{"compound": "ScPt6Ag", "space_group": "P4/mmm", "method": "DFT-r2SCAN", "elastic constant C33 [GPa]": 301.2, "elastic constant C44 [GPa]": 93.65, "Poisson's ratio νH in the Hill approximation": 0.338, "polycrystalline longitudinal elastic wave velocity vl [km/s]": 4.299, "shear sound speed (polycrystalline) [km/s]": 2.127, "elastic Debye temperature θD [K]": 283.8}
{"compound": "ordered Ba0.25Sr0.75TiO3", "space_group": "P4/mmm", "system": "barium–strontium anti-site defect pair, charge: 0", "method": "DFT-r2SCAN", "energy cost of swapping two nearby atoms [eV]": 0.09}
{"compound": "SrAgAlSn2", "space_group": "I-4m2", "method": "DFT-r2SCAN", "Drude plasma frequency [eV]": 3.36, "√⟨v_F²⟩ [×10⁵ m/s]": 6.13, "figure of merit ρ0λ [×10⁻¹⁶ Ω m²]": 28.5, "ħω_p,min [eV]": 2.75, "plasma frequency along the direction where it is highest [eV]": 3.63, "ρλ product along the best axis [×10⁻¹⁶ Ω m²]": 25.1}
{"compound": "ZrVCl6", "space_group": "P-31c", "method": "r2SCAN+U+rVV10", "CBM effective mass [m₀]": 5.40}